Within r2SCAN, ScMgCo4B4 (P2_1/m) is found to have a calculated density of 5.87 g/cm3, an E_hull (compound itself excluded from the hull) of 17 meV atom⁻¹, a cohesive energy of the solid of 5.31 eV atom⁻¹ and a DOS at E_F of 0.32 per eV per atom.
Within r²SCAN+rVV10, CaBi2F12 (P-1) is found to have an elastic constant C24 of -1.2 GPa, an elastic constant C25 of -2.8 GPa, an elastic constant C26 of 1.2 GPa, an elastic constant C34 of -2.5 GPa, an elastic constant C35 of -0.7 GPa and an elastic constant C36 of 3.0 GPa.
Within LDA, CrAg3Se4 (P-43m) (remark: doubtful) is found to have a minimum optical phonon frequency ω_min at the Γ point (imaginary modes negative) of -154.8 cm-1.
HfGaZn (Imma) was studied in PBEsol, where its E_form equals -0.40 eV atom⁻¹.
Sr2MnGaO5 (Ima2) was studied in r²SCAN+U and HSE06, where its maximum longitudinal piezoelectric coefficient e_33* equals 0.59 C/m², its highest longitudinal piezoelectric charge constant d equals 4.3 pC/N, its maximum shear piezoelectric coefficient d equals 8.4 pC/N, its hydrostatic charge coefficient d_h (absolute value) equals 0.4 pC/N, its maximum longitudinal piezoelectric voltage coefficient equals 31.5 mV m/N and its maximum piezoelectric coupling k² for the thickness mode equals 1.2 %.
FeNi3 (I4/mmm) was studied in r2SCAN, where its net magnetization equals 1.27 μB per atom. In the lab, FeNi3 (Cu3Au type, Pm-3m) shows a saturation moment per atom of 1.2 μB (ordered, approximate).
trigonal BaSi2 (P-3m1) (+2.4% uniaxial strain along [0001]) was studied in r2SCAN, where its strain averaged over the two transverse directions equals -0.388 %.
Within r2SCAN, Ti6InSb (Pm-3) is found to have a computed band gap of 0.00 eV.
Within r2SCAN, CaAc2RhO6 (P2_1/c) is found to have a computed band gap of 0.20 eV.
Within r2SCAN, ScNi2Cu (I4/mmm) is found to have an E_form of -0.28 eV atom⁻¹.
Ca2LaScSe4 (P2/m) was studied in r²SCAN+rVV10, where its spectral reflectance R(λ) at 450 nm equals 11 %, its spectral reflectance R(λ) at 550 nm equals 11 %, its spectral reflectance R(λ) at 633 nm equals 12 % and its spectral reflectance R(λ) at 650 nm equals 12 %.
Within HSE06, BaSrCu2O4 (Amm2) is found to have an optical permittivity ε_opt of 4.27, a refractive index of 2.07, a double refraction of 0.469, a normal-incidence reflectivity from ε_∞ of 0.121 and an α_el of 15.4 Å³ per formula unit.
PdAu7 (Fm-3m) was studied in LDA, where its V/N equals 16.3 Å^3/atom.
Within HSE06, the (20-1) surface of Ag2Al2TeS3 (C2) (ending in Ag over S, from the bulk band edges) is found to have a surface ionization energy of 6.24 eV.
Rh5AgGa4 (P4/mmm) was studied in r2SCAN, where its E_form equals -0.58 eV atom⁻¹.
Within r2SCAN, a Mg2Rh3Zn(001) slab (Cmmm) (outermost layer half a layer of Rh, subsurface Mg2Zn) is found to have an E_vac − E_F of 4.01 eV.
Within r2SCAN, Y3Sc3IrGe2 (Amm2) is found to have an elastic constant C11 of 131 GPa, an elastic constant C12 of 64.5 GPa, an elastic constant C13 of 63.7 GPa, an elastic constant C22 of 141 GPa, an elastic constant C23 of 45.1 GPa and an elastic constant C33 of 144 GPa.
PbAl2S4 (Cccm) (T = 300 K) was studied in r2SCAN, where its median free path ℓ of the phonons that carry heat equals 4.1 nm, its median phonon group velocity (heat-carrying modes) equals 2.8 km/s and its median phonon lifetime (heat-carrying modes) equals 1.4 ps.
Within r2SCAN, Zr5Ni2Rh (I4/mcm) is found to have a V/N of 18.6 Å^3/atom.
Mn (Cmcm) was studied in PBEsol, where its N(E) within ~0.2 eV of E_F equals 1.229 states/eV per atom.
Eu2MgNbO6 (P2_1/c) was studied in r2SCAN, where its computed band gap equals 0.00 eV.
BiAs (R3m) was studied in r²SCAN+rVV10, where its occupation n_6s per Bi atom equals 1.9, its Bi 6s-band center vs. E_F (occupied states) equals -10.96 eV, its occupation n_6p per Bi atom equals 2.7, its Bi 6p-band center vs. E_F (occupied states) equals -3.58 eV, its occupation n_4s per As atom equals 1.8 and its As 4s-band center vs. E_F (occupied states) equals -10.68 eV.
Holes in Sr2InSbO6 (P21/c) was studied in r²SCAN with spin–orbit coupling, where its 300 K Seebeck coefficient when doped to 1e+18 carriers per cubic centimeter equals 677 μV/K, its 300 K Seebeck coefficient when doped to 1e+19 carriers per cubic centimeter equals 479 μV/K, its 300 K Seebeck coefficient when doped to 1e+20 carriers per cubic centimeter equals 286 μV/K and its 300 K Seebeck coefficient when doped to 1e+21 carriers per cubic centimeter equals 121 μV/K.
CaIn (Pm-3m) was studied in HSE12s+SOC, where its K_0 equals 35 GPa.
Ir3Sn2Ge2 (C2/m) was studied in r2SCAN, where its ε_2 at 0.5 eV excluding the intraband (Drude) term equals 64, its ε_2 at 0.75 eV excluding the intraband (Drude) term equals 42, its ε_2 at 1 eV excluding the intraband (Drude) term equals 29, its ε_2 at 1.25 eV excluding the intraband (Drude) term equals 24, its ε_2 at 1.5 eV excluding the intraband (Drude) term equals 21 and its ε_2 at 2 eV excluding the intraband (Drude) term equals 15.
Within r2SCAN, the (0001) surface of CaAl2Ge2O8 (P-3) (ending in half a plane of Ca over 3 O) is found to have a surface energy γ of 0.86 J m⁻².
Within r²SCAN+rVV10 and r²SCAN, MgAl2Te3Se (P1) is found to have a ν of the strongest IR band of 277 cm-1, an integrated intensity of the strongest infrared absorption band of 346 km/mol, an IR intensity summed over all modes of 2162 km/mol and a maximum polar LO phonon wavenumber of 364 cm-1.
Within r2SCAN, TaPt3 (Pmmn) is found to have a real part of the dielectric constant at a wavelength of 633 nm of 14 and an imaginary part of the dielectric function at 633 nm of 22.
Mo3Rh5 (Cmmm) was studied in r2SCAN, where its E_form equals -0.17 eV atom⁻¹.
orthorhombic CsPbBr3 was studied in HSE06, where its computed band gap equals 3.75 eV.
Within BLYP, Nb6CN2 (P-31m) is found to have an E_form of -0.86 eV atom⁻¹.
Within HSE06, Y2AuPd3 (P4mm) (uniaxially strained by +1% along [100]) (remark: doubtful) is found to have a N(E) within ~0.2 eV of E_F of 0.311 states/eV per atom.